Computed values

Calculations on the Oᵢ defect in A-type Dy₂O₃ with r2SCAN with HSE06 band edges (remark: 4f levels left out) yield a (0/2-) thermodynamic transition level above the valence band edge of 2.50 eV and a (0/2-) thermodynamic transition level below the conduction band edge of 3.25 eV.
With r2SCAN+rVV10, we obtain for amorphous Si₀.₂Te₀.₅S₀.₃ (remark: a learned potential made the glass) a ⟨Z*⟩ of S of -1.53 e, a ⟨Z*⟩ of Si of 2.53 e and a ⟨Z*⟩ of Te of -0.09 e.
Calculations on Al₂GeSe₆Zn in Cc with r2SCAN+rVV10 yield a volume per atom of 26.7 Å3/atom.
With DD-r2SCANH, we obtain for C₈H₆S₂ in P2₁/c (uniaxial strain ∥ [001]: +1.5%) a calculated minimum vertical band gap of 4.856 eV.
With HSE06+D3, we obtain for alpha-F₂Kr in I4/mmm a volume per atom of 20.0 Å3/atom.
With r2SCAN+SOC, we obtain for conduction electrons in Ba₄KOSb₃ in I4/mcm (remark: The undoped crystal's own electrons and holes change the coefficient by 10 μV/K or more up to 10¹⁸ per cm³ at 900 K, and the second set's often at heavier doping and lower temperature too. Those values hang on the gap, and on giving electrons and holes the same relaxation time. r2SCAN usually makes a gap too narrow. HSE06 gives these bands a gap of 1.59 eV) a thermoelectric power at room temperature and a carrier density of 1e+18 cm⁻³ of -705 μV K⁻¹, a thermoelectric power at room temperature and a carrier density of 1e+19 cm⁻³ of -506 μV K⁻¹, a thermoelectric power at room temperature and a carrier density of 1e+20 cm⁻³ of -307 μV K⁻¹ and a thermoelectric power at room temperature and a carrier density of 1e+21 cm⁻³ of -102 μV K⁻¹.
With r2SCAN meta-GGA, we obtain for AgO₃Pt in Fd-3m an electric field gradient Vzz at Ag of 11.1 ×10²¹ V/m², an EFG asymmetry parameter η at the Ag site of 0.00, an electric field gradient Vzz at O of 8.55 ×10²¹ V/m², an EFG asymmetry parameter η at the O site of 0.69, a magnitude of the O quadrupole coupling constant of 5.29 MHz and a highest-frequency O NQR line of 1.47 MHz.
Calculations on CrLi₂O₄V in P2/m with r2SCAN+U yield an effective hole mass along a direction 12° from the a axis of 1.6 m₀, a mh* (∥ b) of 4.3 m₀ and an effective mass of holes at 12° to the ab-plane normal of 7.4 m₀.
With HSE06 hybrid DFT, we obtain for Al₂AsBP₂ in I-4m2 a calculated band gap Eg of 1.49 eV.
Calculations on MgCd4Te5 in I-4m2 with r2SCAN+rVV10 and r2SCAN yield a highest longitudinal piezoelectric constant e of 0.12 C/m², an effective d33 along the optimum direction of 3.1 pC/N, a largest shear piezoelectric strain coefficient of 5.7 pC/N, a hydrostatic piezoelectric strain coefficient (magnitude) of 0.0 pC/N, a maximum longitudinal piezoelectric voltage coefficient of 36.1 mV m/N and a maximum k_t² of 0.2 %.
Calculations on Ba6SrIn2 in C2/m with r2SCAN meta-GGA yield a volume per atom of 50.7 Å3/atom.
Calculations on PbSnY in Cmcm with r2SCAN meta-GGA yield a N_4d(EF) of Y in states/(eV·Y atom) of 0.54, a N_6s(EF) of Pb in states/(eV·Pb atom) of 0.042, a N_6p(EF) of Pb in states/(eV·Pb atom) of 0.41, a N_5s(EF) of Sn in states/(eV·Sn atom) of 0.039 and a N_5p(EF) of Sn in states/(eV·Sn atom) of 0.20.
Calculations on p-type transport in CoFeGaTi in F-43m with r2SCAN+SOC (remark: The undoped crystal's own electrons and holes change the coefficient by 10 μV/K or more up to 10¹⁹ per cm³ at 300 K, up to 10²⁰ at 600 K and up to 10²⁰ at 900 K, and the second set's often at heavier doping and lower temperature too. Those values hang on the gap, and on giving electrons and holes the same relaxation time. HSE06 gives these bands a gap of 1.01 eV) yield a thermoelectric power at 900 K and a carrier density of 1e+18 cm⁻³ of 26 μV K⁻¹, a thermoelectric power at 900 K and a carrier density of 1e+19 cm⁻³ of 28 μV K⁻¹, a thermoelectric power at 900 K and a carrier density of 1e+20 cm⁻³ of 52 μV K⁻¹ and a thermoelectric power at 900 K and a carrier density of 1e+21 cm⁻³ of 76 μV K⁻¹.
With r2SCAN meta-GGA, we obtain for BiGeLaN₂O₂ in P3m1 (fixed LaLuGeN₂O₂ cell) a calculated minimum vertical band gap of 1.937 eV.
Calculations on CuFNbO₃ in P-1 with HSE06 hybrid DFT yield a calculated band gap Eg of 4.03 eV.
With r2SCAN with HSE06 band edges, we obtain for a crystalline PtRu gate electrode on HfO₂ (remark: a learned potential made the glass; doubtful) a p-type Schottky barrier of 2.853 eV.